Calculated properties

crystal & symmetry & case & method & remark & formation energy [eV per atom] \\
\hline
LuCo3 & R-3m & on the r2SCAN structure & RPA & from ferromagnetic hcp Co & -0.16 \\
tetragonal YSnOSe$_{2}$ & P4/nmm, No. 129 & - & r2SCAN+rVV10 & - & -1.93 \\
tetragonal intermetallic YPt$_{2}$Be$_{2}$ & I4/mmm, No. 139 & - & DFT (LDA) & - & -0.88 \\
monoclinic sodium molybdenum nitride (Na$_{3}$MoN$_{3}$) & C2/m, No. 12 & - & SCAN & - & -0.48 \\
CaRh2IrGa4 & R-3m & - & DFT (r2SCAN) & - & -0.61 \\
orthorhombic barium gallium titanium selenide (Ba$_{2}$GaTiSe$_{5}$) & Cmc2$_{1}$, No. 36 & - & r2SCAN+rVV10 & - & -1.66 \\
Mg8SeTe7 & Pmm2 & - & hybrid DFT (HSE06) & - & -1.08 \\
cubic intermetallic Hf$_{2}$TiAl & Fm$\bar{3}$m, No. 225 & - & hybrid DFT (HSE06) & doubtful & -0.22 \\